Simulation summary

We ran r²SCAN on Fe7Ga12 (P-1, triclinic) and found that its resistivity times mean free path along worst axis is 21.7 ×10⁻¹⁶ Ω m² and its spin polarisation of current is 68 %.

We ran r²SCAN on HfZrPt6 (P4/mmm) and found that its resistivity times mean free path along worst axis is 80.7 ×10⁻¹⁶ Ω m².

We ran r²SCAN on Nb6FeGa2 (P-62m) and found that its resistivity times mean free path along worst axis is 32.4 ×10⁻¹⁶ Ω m² and its spin polarisation of current is 8 %.

We ran r²SCAN on ScPd6Zn (P4/mmm, tetragonal) and found that its resistivity times mean free path along worst axis is 12.3 ×10⁻¹⁶ Ω m².

We ran r2SCAN+rVV10 on Cu2InTe2S (Cc, monoclinic) and found that its resistivity times mean free path along worst axis is 33.8 ×10⁻¹⁶ Ω m².

When Pt2ZnIn2 (Immm) is calculated with r²SCAN, the resistivity times mean free path along worst axis is 20.1 ×10⁻¹⁶ Ω m².

When NbPdPt (Cmcm, orthorhombic) is calculated with r²SCAN, the resistivity times mean free path along worst axis is 21.3 ×10⁻¹⁶ Ω m².

We ran r²SCAN on Mg3Al8 (C2/m, monoclinic) and found that its resistivity times mean free path along worst axis is 8.23 ×10⁻¹⁶ Ω m².